Computed values

formula & space group & functional & lowest bright exciton energy [eV] \\
\hline
KZnCoH6 & P312 & HSE06+BSE & 2.771 \\
CsRbPdH4 & I-4m2 & HSE06+BSE & 2.652 \\